First-principles data

[DFT (r2SCAN)] Li3B7O12 in P-1: calculated VBM–CBM gap = 6.23 eV
[DFT (r2SCAN)] cubic TmH2: bare Drude plasma energy = 5.11 eV, lowest bulk plasmon energy = 1.82 eV, interband threshold energy Eib = 2.32 eV, transparency bandwidth above the plasmon resonance = 0.50 eV, opaque-surface solar absorptance α_sol = 44 %, visible light transmittance of a 10 nm film = 86 %
[r2SCAN with HSE06 band edges] HfZrO4 in Cmmm, Al on Zr's site: (0/1-) defect level above the top of the valence band = 0.99 eV, (0/1-) defect level below the bottom of the conduction band = 4.30 eV
[DFT (r2SCAN)] FeAl3 intermetallic in P42/mnm, temperature: 300 K: lattice thermal conductivity along the a axis = 9.5 W m⁻¹ K⁻¹, b-axis lattice thermal conductivity = 9.5 W m⁻¹ K⁻¹, κ_lat (c axis) = 7.3 W m⁻¹ K⁻¹; vs measured: FeAl3 (C2/m): thermal conductivity 7.95 W/(m K) (thin reaction layer between steel and cast Al)
[DFT (r2SCAN)] KYBeF6 in P21/m, at 300 K: cubic anharmonic force as a percentage of the harmonic force at classical thermal displacements = 18
[DFT (r2SCAN)] cassiterite (SnO2), Ta-Ga pair (Ta_Sn–Ga_Sn): pair binding energy for Ga_Sn (q = -1) + Ta_Sn (q = +1) ⇌ (Ga_Sn-Ta_Sn) (q = 0) (> 0 is attractive) = 0.53 eV
[DFT (r2SCAN)] SrPdZn11 intermetallic in C2/m: EFG tensor eigenvalue Vzz for Sr = -2.96 ×10²¹ V/m², electric field gradient asymmetry η at the strontium nucleus = 0.85, magnitude of e²qQ/h at the Sr site = 21.8 MHz, maximum strontium nuclear quadrupole resonance (NQR) frequency = 3.41 MHz
[DFT (r2SCAN)] Ta2NiRh2 intermetallic in Cmc21: real dielectric function ε1(633 nm) = 11, ε2 at 633 nm = 18
[DFT (r2SCAN)] GaBAs2 in P3m1, neutral Ga monovacancy (V_Ga) (site 1 of 3), 48-atom simulation cell, with respect to the elemental phases (remark: doubtful): ΔEf = 1.91 eV
[r2SCAN+rVV10] C14H10Br2CuN4 in P21/c: K0 = 18 GPa
[DFT (r2SCAN)] W3Pt intermetallic in Pm-3n, at the lattice parameters of Nb3Pt: average nearest-neighbour interatomic distance = 2.661 Å, average of the 14 shortest interatomic distances from the W site = 3.003 Å
[DFT (r2SCAN)] Heusler Ru2MnSi in Fm-3m: ratio of absorption cross-section to particle volume for a small sphere suspended in water at wavelengths of 400 to 700 nm = 8.8 μm²/μm³, ratio of absorption cross-section to particle volume for a small sphere suspended in water at wavelengths of 700 to 1350 nm = 4.2 μm²/μm³
[SCAN] LiB3C3N2 in Pnma: V/N = 9.1 Å^3/atom
[DFT (r2SCAN)] lanthanum nickel germanide (La5NiGe2) in Pbam: EFG tensor eigenvalue Vzz for Ni = 3.51 ×10²¹ V/m², electric field gradient asymmetry η at the nickel nucleus = 0.92, magnitude of e²qQ/h at the Ni site = 13.7 MHz, maximum nickel nuclear quadrupole resonance (NQR) frequency = 7.77 MHz, EFG tensor eigenvalue Vzz for Ge = -3.91 ×10²¹ V/m², electric field gradient asymmetry η at the germanium nucleus = 0.71
[DFT (r2SCAN)] Zn2GeSiN4 in I-42m, at 600 K: median phonon MFP for thermal transport = 110 nm, median velocity of the phonons responsible for heat conduction = 4.3 km/s, median relaxation time of heat-carrying phonons = 22 ps
[r2SCAN+rVV10 with dielectric-dependent hybrid r2SCAN band edges] 6H SiC (0001)A covered by P63mc AlN (0001)B, coincidence cell 3 (remark: this method missed its lab check): conduction band lineup (AlN measured from SiC) = 0.56 eV